{"formula": "Ta4Mo3Ir", "sg": "Pmmm", "xc": "HSE06 hybrid DFT", "unit-cell volume (8 atoms) [Å³]": 131.0}
{"formula": "rhombohedral YCl (yttrium monochloride)", "sg": "R-3m", "xc": "r2SCAN+D3(BJ)", "unit-cell volume (hexagonal axes, 12 atoms) [Å³]": 335.6, "volume per atom [Å³]": 27.96}
{"formula": "orthorhombic Br2 Cs1 Ge1 I1", "sg": "Amm2", "xc": "DFT (PBEsol)", "unit-cell volume (10 atoms) [Å³]": 359.1, "volume per atom [Å³]": 35.91}
{"formula": "Pt2Ni2CuRu3", "sg": "I4mm", "xc": "SevenNet-0 (machine-learned potential)", "unit-cell volume (16 atoms) [Å³]": 212.8}
{"formula": "orthorhombic Ge1 Mg6 Si1 Sn1", "sg": "Imm2", "xc": "MACE-MPA-0+D3(BJ) (machine-learned potential)", "unit-cell volume (Z = 2) [Å³]": 396.3}
{"formula": "B2 TiRu", "sg": "Pm-3m", "xc": "PET-OMat-S (machine-learned potential)", "unit-cell volume (2 atoms) [Å³]": 29.24}
{"formula": "Ti2PtAg", "sg": "P4/mmm", "xc": "DFT (PBEsol)", "unit-cell volume (Z = 1) [Å³]": 62.06}
{"formula": "monoclinic Ba4 Mg1", "sg": "C2/m", "xc": "r2SCAN+rVV10", "unit-cell volume [Å³]": 1153, "number of formula units Z": 4, "volume per atom [Å³]": 57.67}
{"formula": "triclinic Hf4 Ru1", "sg": "P-1", "xc": "r2SCAN meta-GGA", "unit-cell volume [Å³]": 99.43, "number of formula units Z": 1}
{"formula": "tetragonal Al1 In1 Ta1 Zr1", "sg": "P4mm", "xc": "SCAN", "unit-cell volume [Å³]": 75.56, "number of formula units Z": 1, "volume per atom [Å³]": 18.89}
{"formula": "orthorhombic Ga6 In1 P7", "sg": "Imm2", "xc": "GFN1-xTB (tight binding)", "unit-cell volume [Å³]": 638.6, "number of atoms in the cell": 28}
{"formula": "heazlewoodite (nickel subsulfide)", "xc": "TM", "unit-cell volume (hexagonal axes, Z = 3) [Å³]": 194.1}
{"formula": "KAcFeH6", "sg": "P3m1", "xc": "PET-OMat-S (machine-learned potential)", "unit-cell volume (Z = 1) [Å³]": 105.8}
{"formula": "Mo2RuCu", "sg": "Cmmm", "xc": "DFT-LDA", "unit-cell volume (8 atoms) [Å³]": 108.9, "volume per atom [Å³]": 13.61}
{"formula": "trigonal Br6 In1 Li2 Sc1", "sg": "P-3", "xc": "r2SCAN+rVV10", "unit-cell volume (20 atoms) [Å³]": 557.4}
{"formula": "orthorhombic Co1 In6 Mn5", "sg": "Immm", "xc": "HSE12s", "remark": "doubtful", "unit-cell volume [Å³]": 553.1, "number of atoms in the cell": 24}
{"formula": "rhombohedral Ru3 Si1 Zr2", "sg": "R-3m", "xc": "DFT (PBEsol)", "unit-cell volume (hexagonal axes) [Å³]": 282.0, "number of formula units Z": 3, "volume per atom [Å³]": 15.67}
{"formula": "orthorhombic Ba2 O6 Sn1 Ti1", "sg": "Amm2", "xc": "optB88-vdW", "unit-cell volume [Å³]": 284.7, "number of formula units Z": 2}
{"formula": "rhombohedral B6 Nb2 W1", "sg": "R-3m", "xc": "OFR2", "unit-cell volume (hexagonal axes, 27 atoms) [Å³]": 244.0}
{"formula": "cubic Au1 Ni2 Sn1", "sg": "Pm-3m", "xc": "MACE-MPA-0 (machine-learned potential)", "unit-cell volume (Z = 4) [Å³]": 237.7}
{"formula": "monoclinic Pt1 Se4 Sn1", "sg": "C2/m", "xc": "DFT-LDA", "unit-cell volume [Å³]": 267.6, "number of formula units Z": 2, "volume per atom [Å³]": 22.30}
{"formula": "orthorhombic Ca3 N1 Sb2 Sc1", "sg": "Immm", "xc": "GAM", "unit-cell volume [Å³]": 354.6, "number of atoms in the cell": 14, "volume per atom [Å³]": 25.33}
{"formula": "orthorhombic Cu1 Hf1 Pd1 Rh1", "sg": "Pmmm", "xc": "PET-OMat-S (machine-learned potential)", "unit-cell volume (4 atoms) [Å³]": 60.54}
{"formula": "orthorhombic Ca2 O3 S3 Ti2", "sg": "Fmm2", "xc": "DFT (PBEsol)", "unit-cell volume (Z = 4) [Å³]": 623.0, "volume per atom [Å³]": 15.57}
{"formula": "orthorhombic N2 O1 Sc1 Ta1", "sg": "Fmmm", "xc": "r2SCAN meta-GGA", "unit-cell volume [Å³]": 468.3, "number of formula units Z": 8}
{"formula": "orthorhombic Co5 Cr1", "sg": "Amm2", "xc": "MACE-MPA-0 (machine-learned potential)", "unit-cell volume [Å³]": 129.6, "number of formula units Z": 2}
{"formula": "tetragonal N2 Ti1 V1", "sg": "P4/mmm", "xc": "GFN1-xTB (tight binding)", "unit-cell volume [Å³]": 33.20, "number of formula units Z": 1}
{"formula": "monoclinic Li1 Mo2 O8 Sb1", "sg": "C2/c", "xc": "r2SCAN meta-GGA", "unit-cell volume [Å³]": 586.1, "number of atoms in the cell": 48}
{"formula": "monoclinic Bi2 Ca3 Pd4", "sg": "C2/m", "xc": "r2SCAN meta-GGA", "unit-cell volume [Å³]": 425.5, "number of formula units Z": 2}
{"formula": "Sc5Rh4Au", "sg": "P4/mmm", "xc": "r2SCAN meta-GGA", "unit-cell volume [Å³]": 171.3, "number of atoms in the cell": 10}
{"formula": "trigonal Au1 Co3 Sn2", "sg": "P-3m1", "xc": "MACE-MPA-0 (machine-learned potential)", "unit-cell volume (Z = 1) [Å³]": 88.56}
{"formula": "Al7P2As3Sb2", "sg": "R3m", "xc": "PET-MAD-S 1.6 (machine-learned potential)", "unit-cell volume (hexagonal axes, 42 atoms) [Å³]": 1007}